First-principles data

According to PBEsol+DMFT, Fe6AlGaGe4 in Immm has a coefficient of the T-linear term in the electronic heat capacity of 248.6 mJ/(mol K²).
According to PBEsol+DMFT, Al2Co3V in P4/mmm (-1.2% uniaxial strain along [001]) has a coefficient of the T-linear term in the electronic heat capacity of 35.334 mJ/(mol K²).
Measurements on GaMn3 (tetragonal DO22, I4/mmm) find a Sommerfeld coefficient of 19 mJ/(mol K²) (polycrystal, fit below 5 K, low-temperature specific heat). At the PBEsol+DMFT level, GaMn3 in P63/mmc (remark: not the ground state) shows a coefficient of the T-linear term in the electronic heat capacity of 82.16 mJ/(mol K²).
According to PBEsol+DMFT, VSiC2 in Pmn21 has a coefficient of the T-linear term in the electronic heat capacity of 8.668 mJ/(mol K²).
At the PBEsol+DMFT level, Cu4Ru3 in R3m shows a coefficient of the T-linear term in the electronic heat capacity of 21.588 mJ/(mol K²).
At the PBEsol+DMFT level, AuV in P4/nmm (on the lattice of TiAu) shows a coefficient of the T-linear term in the electronic heat capacity of 22.98 mJ/(mol K²).
At the PBEsol+DMFT level, Ti2SiN in R-3m shows a coefficient of the T-linear term in the electronic heat capacity of 6.732 mJ/(mol K²).
According to PBEsol+DMFT, Ga2Ti3Zr3 in P-6m2 has a coefficient of the T-linear term in the electronic heat capacity of 19.704 mJ/(mol K²).
At the PBEsol+DMFT level, AlW5Ti6 in Immm (-3% uniaxial strain along [100]) shows a coefficient of the T-linear term in the electronic heat capacity of 39.59 mJ/(mol K²).
At the PBEsol+DMFT level, MoAl5 in R-3c shows a coefficient of the T-linear term in the electronic heat capacity of 3.966 mJ/(mol K²).
According to PBEsol+DMFT, rutile VO2 in P42/mnm (+1.12% shear strain between [110] and [001]) has a coefficient of the T-linear term in the electronic heat capacity of 20.520 mJ/(mol K²).
At the PBEsol+DMFT level, TaNb2Ge6 in C222 shows a coefficient of the T-linear term in the electronic heat capacity of 10.998 mJ/(mol K²).